Computed values

Q: What does r2SCAN give for HgRhPuO6 in P-31c?
A: The volume of the unit cell (18 atoms) is 240.3 Å³ and the volume per atom is 13.35 Å³.

Task: estimate the HSE06 result for TiMoIr2Co4 in Amm2.
Answer: volume of the unit cell 195.7 Å³ and number of formula units Z 2

Task: estimate the r2SCAN+U result for YCuO3 in C2.
Answer: volume of the unit cell 745.2 Å³ and number of formula units Z 12

Task: estimate the PBE+U result for Li6TiFe5O12 in C2.
Answer: volume of the unit cell (48 atoms) 469.0 Å³ and volume per atom 9.770 Å³

Q: What does MS-B86bl give for LaYRhGe in Amm2?
A: The volume of the unit cell (8 atoms) is 190.3 Å³.

Q: What does PBEsol give for Cu6AlSn in P-6m2?
A: The volume of the unit cell (Z = 1) is 103.3 Å³.

Q: What does PET-OMat-S (machine-learned potential) give for Mg4As2S in P-6m2?
A: The volume of the unit cell (Z = 1) is 187.1 Å³.

Q: What does r2SCAN+rVV10 give for CeMg2Si2-type BaPd2As2?
A: The volume of the unit cell (5 atoms) is 109.0 Å³.

Task: estimate the HSEsol result for Sr2SiSe4 in P21/c.
Answer: volume of the unit cell 763.6 Å³ and number of atoms in the cell 28

Q: What does GFN1-xTB (tight binding) give for Si3C in Fmm2 (remark: doubtful: it relaxed to a cell whose proportions differ from the given one's by over 8%)?
A: The volume of the unit cell is 267.9 Å³, the number of atoms in the cell is 16 and the volume per atom is 16.74 Å³.

Task: estimate the LDA result for alpha-alane (AlH3).
Answer: volume of the unit cell (hexagonal axes) 185.0 Å³, number of atoms in the cell 24 and volume per atom 7.710 Å³

Task: estimate the PBEsol result for HgWF6 in R-3.
Answer: volume of the unit cell (hexagonal axes) 572.6 Å³, number of formula units Z 3 and volume per atom 23.86 Å³

Task: estimate the r2SCAN result for Cr4IrCoSi2 in P-4m2 (remark: doubtful).
Answer: volume of the unit cell (Z = 1) 99.18 Å³

Q: What does PBE give for BaCo4As6 in C2/c?
A: The volume of the unit cell (Z = 4) is 769.1 Å³.

Q: What does r2SCAN give for PbLa2O2 in I4/mmm?
A: The volume of the unit cell (10 atoms) is 243.1 Å³ and the volume per atom is 24.31 Å³.

Q: What does PBEsol give for CrPd3 in Pm-3m?
A: The volume of the unit cell is 56.35 Å³ and the number of formula units Z is 1.

Q: What does rev-vdW-DF2 give for La2SbI2 in R-3m?
A: The volume of the unit cell (hexagonal axes) is 580.8 Å³, the number of formula units Z is 3 and the volume per atom is 38.72 Å³.

Task: estimate the r2SCAN+rVV10 result for Bi24MoSb7Te48 in Cm.
Answer: volume of the unit cell (Z = 2) 5678 Å³

Q: What does PBEsol give for TiNb15 in Pm-3m?
A: The volume of the unit cell (16 atoms) is 279.1 Å³ and the volume per atom is 17.45 Å³.

Task: estimate the r2SCAN result for AlB2-type ZrB2.
Answer: volume of the unit cell (3 atoms) 30.85 Å³

Task: estimate the r2SCAN result for SrMg4Ge in Cmcm.
Answer: volume of the unit cell (24 atoms) 589.7 Å³

Q: What does LDA give for fluorite-type LaH2 in Fm-3m?
A: The volume of the unit cell is 171.8 Å³, the number of formula units Z is 4 and the volume per atom is 14.32 Å³.

Task: estimate the HSE06 result for Heusler MnCo2Sb in Fm-3m.
Answer: volume of the unit cell (16 atoms) 214.8 Å³

Task: estimate the HSE06+D3 result for Ag2HgTeI2 in Cmc21.
Answer: volume of the unit cell 776.4 Å³ and number of formula units Z 4

Q: What does rVV10 give for HfTaNb2S8 in C2/m?
A: The volume of the unit cell is 493.1 Å³ and the number of atoms in the cell is 24.

Q: What does r2SCAN give for Li2GeAs2 in Ibam?
A: The volume of the unit cell is 421.0 Å³ and the number of formula units Z is 4.

Task: estimate the HSE06 result for Mg5Cd in Amm2.
Answer: volume of the unit cell (12 atoms) 267.8 Å³

Task: estimate the PBEsol result for Zr3CN2 in P6322.
Answer: volume of the unit cell (12 atoms) 145.3 Å³

Q: What does HSE06 give for MgAuBi in P63/mmc?
A: The volume of the unit cell (6 atoms) is 137.7 Å³ and the volume per atom is 22.96 Å³.

Task: estimate the r2SCAN result for Be4SiN4 in P-4m2.
Answer: volume of the unit cell (9 atoms) 67.32 Å³ and volume per atom 7.480 Å³

Task: estimate the MACE-MPA-0+D3(BJ) (machine-learned potential) result for NbS2Cl2 in C2/m.
Answer: volume of the unit cell 433.6 Å³ and number of formula units Z 4

Q: What does LDA give for 1T-ZrTe2 in P-3m1?
A: The volume of the unit cell (Z = 1) is 84.58 Å³ and the volume per atom is 28.19 Å³.